GGA-PBE run on orthorhombic Ga2In3P3As2 [Imm2] finished: unit cell volume (20 atoms) = 505.8 Å³
GGA-PBEsol run on monoclinic CdZnAg4Ge2Se6Te2 [Pm] finished: unit cell volume (16 atoms) = 421.9 Å³, volume per atom = 26.37 Å³